compound  space group  method  remark  result
Sr2CoPO6  Fm-3m  MACE-MPA-0 (machine-learned potential)  -  unit-cell volume 443.5 Å³; number of formula units Z 4
BaMn4FeGe3  P4/mmm  r²SCAN  -  unit cell volume 167.9 Å³; number of formula units Z 1
gamma-MnS  P63mc  BLYP  not the ground state  unit cell volume (Z = 2) 94.85 Å³
Zn6TeS4Se  Cm  PBEsol  -  unit cell volume (Z = 2) 504.0 Å³
Ta3Pt4Cu  Pmmm  r²SCAN  -  cell volume (8 atoms) 124.5 Å³; volume per atom 15.57 Å³
GdHSe  P-6m2  PBE  -  unit cell volume 51.81 Å³; number of atoms in the cell 3
Pb2HfZrO6  R3  r²SCAN  -  cell volume V (hexagonal axes) 432.3 Å³; number of formula units Z 3; volume per atom 14.41 Å³
B2 PtAl  -  r2SCAN+rVV10  -  cell volume (2 atoms) 28.60 Å³; volume per atom 14.30 Å³